Simulation summary

compound & symmetry & theory & result \\
\hline
Y$_3$GaS$_2$ (yttrium gallium sulfide) & Immm, No. 71 & r2SCAN & cell volume V (12 atoms) 272.6 Å³ \\
Li$_2$BaSe$_2$ (lithium barium selenide) & I4/mmm, No. 139 & r2SCAN & cell volume V (Z = 2) 231.1 Å³ \\
Cu$_2$F$_6$Mn$_2$O & Fd-3m, No. 227 & PBE+U & cell volume V 1104 Å³; number of formula units Z 8 \\
HfTiO$_4$ (hafnium titanium oxide) & P2$_1$2$_1$2, No. 18 & HSE06 & cell volume V (12 atoms) 134.2 Å³ \\
Pd-In compound PdIn & Pm-3m, No. 221 & vdW-DF2 & cell volume V (2 atoms) 40.68 Å³ \\
Al$_3$InN$_4$ (aluminum indium nitride) & P3m1, No. 156 & PBE & cell volume V 95.22 Å³; number of atoms in the cell 8; volume per atom 11.90 Å³ \\
SrSi2 & P4332 & LDA & cell volume V 265.6 Å³; number of atoms in the cell 12 \\
RbInBiH (rubidium indium bismuth hydride) & P3m1, No. 156 & r2SCAN & cell volume V 124.8 Å³; number of atoms in the cell 4 \\
Cu$_3$NiS$_2$Se$_2$ & Cmm2, No. 35 & PBEsol & cell volume V 294.1 Å³; number of formula units Z 2 \\
CoSn-type PtTl & - & r2SCAN & cell volume V (6 atoms) 131.6 Å³ \\
tetragonal LaNaK$_2$F$_6$ & P4/mbm, #127 & PET-MAD-S 1.6 (machine-learned potential) & cell volume V 361.5 Å³; number of atoms in the cell 20 \\
Pt-Al compound PtAl$_3$ & P6$_3$/mmc, No. 194 & r2SCAN+rVV10 & cell volume V 125.4 Å³; number of atoms in the cell 8 \\